Computed values

perovskite YLaO3, (001) facet, film 11.7 angstroms in thickness by HISS => computed energy band gap 4.80 eV
AgInTe2(001) on a HfSe2(0001) substrate by r2SCAN+rVV10 with HSE06 band edges => valence-band offset (AgInTe2 minus HfSe2) 0.06 eV, conduction-band offset (AgInTe2 minus HfSe2) -0.14 eV
BiCa2As in P4/mmm by r2SCAN+rVV10 => volume per atom 26.6 A^3/atom
TiTb2O5 in Pnma by r²SCAN => percentage lattice strain Δa/a at 1% volume dilatation 0.43, relative change in lattice constant b (%) for a volume expansion of 1% 0.29, Δc/c (%) per 1% ΔV/V 0.28
Pt4Ca2P3 in I-4m2 by r²SCAN => platinum 5d occupation number per atom 9.0, centroid of the occupied Pt 5d PDOS (EF = 0) -3.89 eV, phosphorus 3p occupation number per atom 3.9, centroid of the occupied P 3p PDOS (EF = 0) -4.81 eV
Eu5Pb3 in I4/mcm, (211) surface, ending in Eu over Eu and Eu by r²SCAN => local magnetic moment of the topmost Eu atoms 6.99 μ_B
Ti7N8 in R-3m, (0001) facet by r²SCAN => E_surf 0.77 J/m²
UOSeI in R3m by r2SCAN+rVV10 => net magnetic moment μ 0.25 μB/atom
Ca2ZnBiSb in Cmc21 by r2SCAN and r2SCAN+rVV10 => high-frequency dielectric constant ε∞ 12.9, ionic part of the relative permittivity 8.93, optical refractive index 3.59, birefringence Δn 0.052, normal-incidence reflectance below the band gap 0.318, electronic dipole polarizability 27.0 Å³ per formula unit
RuTi2O6 in P312, -1.5% biaxial strain in the (0001) plane by mBEEF => density of states within about 0.2 eV of the Fermi energy 0.283 states/eV per atom, electron spin polarization in an energy window around EF -98.80 %, largest on-site spin moment 1.337 μ_B
PtMoZrHf in F-43m by r²SCAN => Hf 5d contribution to N(EF) in states per eV per Hf atom 0.29, Zr 4d contribution to N(EF) in states per eV per Zr atom 0.32, Mo 4d contribution to N(EF) in states per eV per Mo atom 0.27, Pt 5d contribution to N(EF) in states per eV per Pt atom 0.33
V4Fe4Ir5 in I4/m, 193Ir Mössbauer spectrum by r²SCAN => mean isomer shift δ with respect to metallic iridium 1.14 mm/s
V3AsTe3 in P63/m, (21-31) facet, terminated by V over Te by r²SCAN => average surface stress (fxx + fyy)/2 (positive in tension) 0.1 N/m
RuBi12O20 in I23 by r²SCAN => powder d_eff 18.1 pm/V, maximum SHG coefficient d for parallel pump and harmonic polarizations 24.7 pm/V, optical refractive index 2.538, Miller's delta 0.112 pm/V
Th2NaS3 in R-3m, (0001) facet, alt. termination by r²SCAN => E_surf 0.73 J/m²
CdH2Se2O8 in P21/c by r²SCAN => volume per atom 13.6 A^3/atom
Pd2Sr3Ba2 in C2/m by r²SCAN => plasma frequency ωp 1.76 eV, root mean square (RMS) electron velocity on the Fermi surface 2.99 ×10⁵ m/s, ρ·λ 50.4 ×10⁻¹⁶ Ω m², smallest intraband plasma frequency 1.70 eV, maximum plasma frequency 1.84 eV, ρλ along the most favorable axis 44.0 ×10⁻¹⁶ Ω m²
SnBe2SiAs4 in I-4, Cr_Sn defect, under the most favorable growth conditions for the defect by r2SCAN with HSE06 band edges => formation energy with the Fermi level at midgap 1.26 eV
half-Heusler SnPtZr, temp. 600 K by r²SCAN => upper cut-off frequency enclosing 50% of the integrated spectral thermal conductivity κ(ω) 68 1/cm, upper cut-off frequency enclosing 90% of the integrated spectral thermal conductivity κ(ω) 146 1/cm
C10H4Br4N2 in P-1 by r2SCAN+rVV10 shifted to the HSE06 gap => n(589 nm) at 42° from the b axis 1.85, 589 nm refractive index for polarization 40° off the c-axis 1.90, refractive index at 589 nm for light polarized at 45° to a 1.99
zinc-blende AlAs in F-43m, Te on As's site next to interstitial H by r²SCAN (remark: Te_As–H_i(+2) is lower with its parts further apart) => metastable (+2/+1) CTL above the VBM 0.73 eV
Cu3TlSe2 in C2/m, (100) facet, film 13.8 angstroms in thickness by HSE06 => E_surf 0.38 J/m²
ceria (CeO2), Mg_i defect by r2SCAN with HSE06 band edges (remark: further charges may be stable) => N_unpaired (q = +2) 0.00, N_unpaired (q = +1) 1
ZnAuHfSc in P4mm by HSE06 (remark: doubtful) => density of states within about 0.2 eV of the Fermi energy 0.574 states/eV per atom, average vF 3.691 10⁵ m/s
SrPt3Al9 in R32 by r²SCAN (remark: metallic, and in good metals electrons carry most of the heat) => Pugh's ratio B/G 1.59, longitudinal speed of sound 5.67 km/s, transverse sound velocity 3.31 km/s, average sound speed v_avg 3.67 km/s, characteristic Debye temperature Θ 417 K, glass limit of κ_lat 0.99 W m-1 K-1
AlInCu2Te4 in I-42m, V_Cu defect by HSE06 => (0/-1) CTL above the VBM 0.05 eV, (0/-1) CTL below the CBM 1.15 eV
IrRuFeV in Pmmm by r²SCAN => net magnetic moment μ 0.00 μB/atom
LiFr2SbBr6 in Fm-3m by r2SCAN+rVV10 => antimony 5s occupation number per atom 2.0, centre of gravity of the occupied Sb 5s states with respect to the top of the valence band -7.53 eV, antimony 5p occupation number per atom 2.1, bromine 4p occupation number per atom 5.6, centre of gravity of the occupied Br 4p states with respect to the top of the valence band -1.86 eV
Sn3PdIr2Sc3 in P-62m by PBEsol with spin–orbit coupling => median phonon energy weighted by contribution to the resistivity at 77 K 8.7 meV
NbBi3O7 in C2221, (010) facet by r²SCAN => surface ionisation energy 5.22 eV
Ba7FeB6O18 in R-3 by r2SCAN+U => DOS-weighted average phonon frequency ωav 426 1/cm, first-moment Debye temperature 817 K, largest frequency gap in the phonon band structure 222 1/cm, ZPE 79.2 meV/atom, constant-volume specific heat capacity at 298 K 0.414 J g⁻¹ K⁻¹
Nb(100)/phosphorene monolayer by r2SCAN+rVV10 (remark: the sheet didn't stay whole) => energy per unit area to separate the interface into unrelaxed slabs 6.451 J/m², interface distance d 1.603 Å, work function Φ of the contact 3.650 eV, vacuum level with the sheet relative to that without it 0.958 eV